r2SCAN+rVV10 predicts that monoclinic Ag1 Cr1 P1 S5 (C2/m, no. 12) has an atomic volume of 21 Å³/atom. r²SCAN gives LiPO2F2 (P-421m) an atomic volume of 13 Å³/atom. r2SCAN+rVV10 predicts that monoclinic Hf1 I6 Rb2 (P21/c, no. 14) has an atomic volume of 42 Å³/atom. PET-OMAD-S (machine-learned potential) predicts that tetragonal ordered Sc0.75Ga0.25N (I4/mmm, no. 139) has an atomic volume of 11 Å³/atom.